Simulation summary

Compound	Space group	Method	Result
TaCrN2	Imm2	MACE-MPA-0 (machine-learned potential)	unit cell volume 77.88 Å³; number of atoms in the cell 8
SrCaSn2N4	R-3m, no. 166	r2SCAN+rVV10	conventional cell volume (hexagonal axes) 326.9 Å³; number of formula units Z 3
ScPt2In	P4/mmm, no. 123	DFT (PBEsol)	cell volume 69.19 Å³; number of atoms in the cell 4
Ce2O2Te (cerium oxytelluride)	I4/mmm, no. 139	MACE-MPA-0 (machine-learned potential)	volume of the conventional unit cell 210.3 Å³; number of atoms in the cell 10
K2BrCl	R-3m, no. 166	r2SCAN+rVV10	unit cell volume (hexagonal axes) 390.6 Å³; number of formula units Z 3
hcp rhenium	-	r2SCAN+rVV10	unit cell volume 29.20 Å³; number of atoms in the cell 2; volume per atom 14.60 Å³
CoCu	P3m1, no. 156	DFT (r2SCAN)	unit-cell volume (8 atoms) 88.88 Å³
CaAg4MgS4	P-3m1	DFT (r2SCAN)	conventional cell volume (10 atoms) 197.8 Å³; volume per atom 19.78 Å³
Zr2Si3Ge	C2	DFT (PBE)	cell volume 204.8 Å³; number of atoms in the cell 12
Ni2Ag3	R-3m, no. 166	SevenNet-l3i5 (machine-learned potential)	unit cell volume (hexagonal axes, Z = 3) 229.8 Å³
ScIn2N3	Immm	DFT (PBEsol)	volume of the conventional unit cell 145.7 Å³; number of formula units Z 2; volume per atom 12.14 Å³
TeO2 (tellurium dioxide)	P-3, no. 147	r2SCAN+rVV10	unit cell volume (Z = 3) 126.3 Å³
ZrTi2N3	Immm, no. 71	DFT (PBE)	volume of the conventional unit cell (12 atoms) 126.1 Å³
MgTi3Co4	R-3m, no. 166	DFT (r2SCAN)	volume of the conventional unit cell (hexagonal axes, 24 atoms) 317.3 Å³; volume per atom 13.22 Å³
CoCu2	I4/mmm, no. 139	MACE-MPA-0 (machine-learned potential)	cell volume 69.74 Å³; number of formula units Z 2
In3Ga2Sb5	R3m, no. 160	MACE-MPA-0 (machine-learned potential)	unit cell volume (hexagonal axes, 30 atoms) 1008 Å³